First-principles data

Q: What does PBEsol give for Heusler Ru2MnSi (Fm-3m)?
A: The unit-cell volume is 199.8 Å³, the number of formula units Z is 4 and the volume per atom is 12.49 Å³.

Task: estimate the PBEsol result for Ti6Al2PN (C2/m).
Answer: unit-cell volume 299.1 Å³ and number of atoms in the cell 20

Q: What does PBE+D3(BJ) give for Pb2CGe (P63mc)?
A: The unit-cell volume is 203.7 Å³ and the number of atoms in the cell is 8.

Q: What does MACE-MPA-0 (machine-learned potential) give for Mn5V3 (Cmmm)?
A: The unit-cell volume is 188.6 Å³ and the number of atoms in the cell is 16.